Calculations on Li on Cd's site in wurtzite CdS (space group P63mc) with DD-RSH-CAM yield a (+/−) CTL above the VBM of 0.77 eV and a (+/−) CTL below the CBM of 2.05 eV.
With HSE06, we obtain for Pr substituting for Hg (PrHg) in beta-mercury(II) sulfide (space group F-43m) (remark: 4f levels left out) a (+/0) CTL above the VBM of 0.39 eV and a (+/0) CTL below the CBM of 0.00 eV.